DFT-PBEsol run on orthorhombic CaSc2O3F (130) in Cmcm, No. 63 finished: γ_surf = 1.00 J m⁻²
HSE06 + SOC run on GaSb finished: 600 K conductivity-to-relaxation-time ratio (undoped) = 0.0047 ×10¹⁸ per Ω m s, 900 K conductivity-to-relaxation-time ratio (undoped) = 0.093 ×10¹⁸ per Ω m s
DFT-HSE06 run on ScMn2Ga4 in I4/mmm finished: mean density of states in a window of roughly ±0.2 eV centred on E_F = 0.440 states/eV per atom, spin polarization P close to the Fermi level = -3.45 %, maximum spin magnetic moment on a single atom = 4.047 μB
DFT-r2SCAN run on orthorhombic TiFe6Si5 in Immm, No. 71 finished: titanium 3d occupation number per atom = 3.1, Ti 3d-band center vs. E_F (occupied states) = -3.56 eV, iron 3d occupation number per atom = 7.2, Fe 3d-band center vs. E_F (occupied states) = -2.76 eV, silicon 3p occupation number per atom = 2.8, Si 3p-band center vs. E_F (occupied states) = -5.92 eV
PBEsol+D3 run on tetragonal Sr2Zn3Ga4Si in P-4m2, No. 115 (remark: doubtful: it includes the strain energy of another functional's geometry) finished: formation energy per atom = -0.37 eV atom⁻¹
DFT-r2SCAN run on monoclinic La2Ni12P5 in P21/m, No. 11 finished: nearest-neighbour Ni–P distance = 2.12 angstrom, nearest-neighbour La–Ni distance = 2.98 angstrom, nearest-neighbour La–P distance = 3.02 angstrom
DFT-r2SCAN run on orthorhombic Y3GaO6 in Cmc21, No. 36 finished: ferroelectric switching barrier (upper bound) = 217 meV atom⁻¹, upper limit on the depth of the polar energy well = 217 meV atom⁻¹, upper limit of the intrinsic coercive field = 204 MV/cm, excess energy of the non-polar reference phase over the polar crystal = 217 meV atom⁻¹
r2SCAN+U shifted to the HSE06 gap run on tetragonal CdNi2F6 in P42/mnm, No. 136 finished: long-wavelength limit of the optical refractive index n_∞ = 1.55, high-frequency dielectric constant ε_∞ = 2.41, refractive index at a wavelength of 589 nm = 1.57, optical anisotropy Δn in the long-wavelength limit = 0.027, Δn(589 nm) = 0.028, reciprocal dispersive power = 62